Computed values

Within r2SCAN, Na2CuRhF8 (space group P-1, triclinic) is found to have an electron density-of-states effective mass of 33 m0, an effective density of states in the conduction band at 300 K of 4.7e+21 cm⁻³, an energy distance to the next-lowest conduction band with the same spin orientation of 1.58 eV, a m_h* of 50 m0, a density-of-states mass m_d* for holes of 23 m0 and a N_V (300 K) of 2.7e+21 cm⁻³.